When the (210) ordered Cd₀.₈₇₅Zn₀.₁₂₅Te surface in F4̄3m, no. 216 (outermost layer Te (out of 3 Te), subsurface Te, from the bulk band edges) is calculated with r2SCAN+rVV10, the surface ionization potential is 5.88 eV.